DFT results

Calculations on Lu$_2$SeS$_2$ [Pbcn] with r2SCAN+rVV10 yield a volume of the conventional unit cell of 469.6 Å³ and a number of atoms in the cell of 20. With r²SCAN, we obtain for ZnMnO3 [R3c] a volume of the conventional unit cell (hexagonal axes) of 282.6 Å³ and a number of formula units Z of 6. Calculations on Cd$_3$BiCl$_3$ [Pm] with GGA-PBEsol (remark: doubtful: the cells may differ in a second way, such as a distortion that only some of them made, so their differences needn't come from the stated change) yield a volume of the conventional unit cell (Z = 1) of 217.8 Å³. With GGA-PBE, we obtain for LuAlTa$_2$Se$_8$ [Cm] a volume of the conventional unit cell of 643.4 Å³, a number of atoms in the cell of 24 and a volume per atom of 26.81 Å³. With r²SCAN, we obtain for Cs$_2$PaO$_4$ [I4/mmm] a volume of the conventional unit cell of 299.2 Å³, a number of atoms in the cell of 14 and a volume per atom of 21.37 Å³. With GGA-PBEsol, we obtain for α-Ta$_2$C [P$\bar{3}$m1] a volume of the conventional unit cell of 40.90 Å³ and a number of atoms in the cell of 3. Calculations on CdZnS$_2$ [R3m] with GGA-PBEsol yield a volume of the conventional unit cell (hexagonal axes, 12 atoms) of 263.1 Å³. Calculations on Mg3Zn3GeO8 [C2/m] with SevenNet-0 (machine-learned potential) yield a volume of the conventional unit cell of 315.2 Å³ and a number of atoms in the cell of 30. With HISS, we obtain for SnCSi$_6$ [Cm] a volume of the conventional unit cell (16 atoms) of 296.0 Å³. With r2SCAN+rVV10, we obtain for WMoSe$_4$ [C2/m] a volume of the conventional unit cell of 497.8 Å³ and a number of formula units Z of 4. Calculations on Na2LaYSe4 [P2/m] with HSE yield a volume of the conventional unit cell (Z = 1) of 216.7 Å³. With r2SCAN+rVV10, we obtain for InAuPdBi [F$\bar{4}$3m] a volume of the conventional unit cell (16 atoms) of 337.8 Å³. Calculations on BaAg$_2$Al$_3$ [C2/m] with r²SCAN yield a volume of the conventional unit cell (24 atoms) of 548.2 Å³ and a volume per atom of 22.84 Å³. Calculations on B2 RuAl [Pm-3m] with GGA-PBEsol yield a volume of the conventional unit cell (2 atoms) of 26.37 Å³. Calculations on Be$_2$CuH$_6$ [C222] with GGA-PBEsol yield a volume of the conventional unit cell (Z = 2) of 138.8 Å³. Calculations on SrBePH [P3m1] with r²SCAN yield a volume of the conventional unit cell of 61.25 Å³ and a number of atoms in the cell of 4. With r2SCAN+rVV10, we obtain for KCuHg$_2$I$_6$ [C2] a volume of the conventional unit cell of 829.6 Å³ and a number of formula units Z of 2. Calculations on orthorhombic Bi$_2$WO$_6$ [Pca2$_1$] with r2SCANh yield a volume of the conventional unit cell of 497.2 Å³, a number of formula units Z of 4 and a volume per atom of 13.81 Å³. Calculations on RbNa$_8$Ag$_4$ [I4/mmm] with r²SCAN yield a volume of the conventional unit cell (Z = 2) of 723.8 Å³. With r²SCAN, we obtain for La$_4$Pt$_5$Au$_2$ [P2/m] a volume of the conventional unit cell (Z = 1) of 257.3 Å³. Calculations on Sr$_3$BiCuSnTe$_6$ [P6$_3$] with r²SCAN yield a volume of the conventional unit cell (24 atoms) of 840.5 Å³ and a volume per atom of 35.02 Å³. Calculations on K2CoSi3O8 [P1] with r2SCAN+U yield a volume of the conventional unit cell of 202.6 Å³ and a number of formula units Z of 1. With r2SCAN+U, we obtain for K4FeO4 [P-1] a volume of the conventional unit cell of 330.1 Å³ and a number of atoms in the cell of 18. Calculations on La$_3$Si$_2$O [C2/c] with r²SCAN yield a volume of the conventional unit cell (24 atoms) of 607.2 Å³ and a volume per atom of 25.30 Å³. Calculations on Ga$_2$Al$_3$Bi$_5$ [I$\bar{4}$m2] with GGA-PBEsol yield a volume of the conventional unit cell (20 atoms) of 638.4 Å³ and a volume per atom of 31.92 Å³. With r²SCAN, we obtain for InP$_3$O$_9$ [Cc] a volume of the conventional unit cell (Z = 4) of 692.1 Å³. With GGA-PBEsol, we obtain for ScBiTe [P4/nmm] a volume of the conventional unit cell (Z = 2) of 158.2 Å³ and a volume per atom of 26.36 Å³. With r2SCAN+rVV10, we obtain for Ag$_2$BeSnS$_4$ [I$\bar{4}$2m] a volume of the conventional unit cell of 333.3 Å³ and a number of atoms in the cell of 16. Calculations on Al$_2$NP [P$\bar{6}$m2] with rev-vdW-DF2 yield a volume of the conventional unit cell (Z = 1) of 81.19 Å³ and a volume per atom of 20.30 Å³. With r²SCAN, we obtain for Zr4C2Bi [R-3m] a volume of the conventional unit cell (hexagonal axes) of 384.1 Å³ and a number of formula units Z of 3. With r2SCAN+rVV10, we obtain for V6SiAs [Pm-3] a volume of the conventional unit cell (Z = 1) of 102.6 Å³ and a volume per atom of 12.83 Å³. Calculations on Pb2InGaTe5 [Cm] with r2SCAN+rVV10 yield a volume of the conventional unit cell (Z = 2) of 653.6 Å³.